Computed values

| compound | space group | system | functional | remark | result |
|---|---|---|---|---|---|
| MgZnS2 | P-4m2 | Mg vacancy | hybrid DFT (HSE06) | further charges may be stable | transition level above valence band (+4/+2) 0.08 eV; transition level below conduction band (+4/+2) 3.72 eV; transition level above valence band (+2/0) 1.00 eV; transition level below conduction band (+2/0) 2.81 eV; transition level above valence band (0/-2) 1.61 eV; transition level below conduction band (0/-2) 2.20 eV |
| Ba4AgAuO6 | Cmcm | vacancy on the Ag sublattice | r²SCAN with HSE06 band edges | further charges may be stable | transition level above valence band (0/-1) 0.61 eV; transition level below conduction band (0/-1) 2.45 eV |
| a-Zr33.33O66.67 | - | C-for-Zr substitution, mean over sites | hybrid DFT (HSE06) | this method failed its lab check; a learned potential made the glass | transition level above valence band (0/-2) 4.25 eV; transition level below conduction band (0/-2) 0.96 eV |
| strontium thiocyanate | C2/c | Li-for-Sr substitution | DD-RSH-CAM | further charges may be stable | transition level above valence band (0/-1) 1.47 eV; transition level below conduction band (0/-1) 5.06 eV |
| zinc blende boron phosphide | - | S-for-P substitution | hybrid DFT (HSE06) | further charges may be stable | transition level above valence band (+1/0) 1.91 eV; transition level below conduction band (+1/0) 0.06 eV |
| ordered Ga0.5Al0.5P | P-4m2 | P interstitial | r²SCAN with HSE06 band edges | further charges may be stable | transition level above valence band (+3/+1) 0.01 eV; transition level below conduction band (+3/+1) 2.27 eV; transition level above valence band (+1/-1) 1.32 eV; transition level below conduction band (+1/-1) 0.97 eV |
| CsCdP3O9 | Pnma | Li-for-Cd substitution | r²SCAN with HSE06 band edges | further charges may be stable | transition level above valence band (0/-1) 1.95 eV; transition level below conduction band (0/-1) 4.47 eV |
| CuGa2AsSe2 | I-4m2 | Si-for-Ga substitution | hybrid DFT (HSE06) | - | transition level above valence band (+1/0) 0.89 eV; transition level below conduction band (+1/0) 0.00 eV |
| HfZrO4 | Pc | Ga on Hf's site next to Y on Zr's site, an ordered alloy | DFT (r2SCAN) | the host may rearrange around Ga_Hf–Y_Zr(+2); the host may rearrange around Ga_Hf–Y_Zr(+1) | transition level above valence band (+2/+1) -0.23 eV |
| w-aluminum nitride | - | Be–Be complex (Be_Al–Be_Al) | DFT (r2SCAN) | the host may rearrange around Be_Al–Be_Al(+1) | transition level above valence band (+1/-1) 0.19 eV |
| monoclinic hafnium oxide | P2_1/c | C–Zr complex (C_O–Zr_Hf) | hybrid DFT (HSE06) | C_O–Zr_Hf(+6) has rearranged away from the named sites; C_O–Zr_Hf(+6) may not be converged | transition level above valence band (+6/+4) 2.04 eV; transition level below conduction band (+6/+4) 3.65 eV |
| burpalite (Na2CaZrSi2O7F2) | - | La-for-Ca substitution | hybrid DFT (HSE06) | further charges may be stable | transition level above valence band (+1/0) 6.09 eV; transition level below conduction band (+1/0) 0.64 eV |